First-principles data

Crystal & Space group & Case & Functional & Electronic heat capacity coefficient γ [mJ/(mol K²)] & experiment \\
\hline
GeMn$_3$ & P6$_3$/mmc & at 4 GPa & PBEsol+DMFT & 68.60 & GeMn3 (phase not stated) at ambient pressure: Sommerfeld coefficient 22.48 mJ/(mol K²) (single crystal, fit over 2-15 K, low-temperature specific heat) \\
CoIr$_8$Rh$_2$ & C2/m & - & PBEsol+DMFT & 35.85 & - \\
Ni$_2$PSiY & Fmm2 & - & PBEsol+DMFT & 5.370 & - \\
N$_4$TaTi$_2$Zr & P2/m & - & PBEsol+DMFT & 8.568 & - \\
Nb2SiGeSe2 & P-4m2 & - & PBEsol+DMFT & 6.834 & - \\
AlCr & Imma & - & PBEsol+DMFT & 4.776 & - \\
NbTe (niobium monotelluride) & P-6m2 & - & PBEsol+DMFT & 4.292 & - \\
Hf$_2$ReRh & P4/mmm & - & PBEsol+DMFT & 3.060 & - \\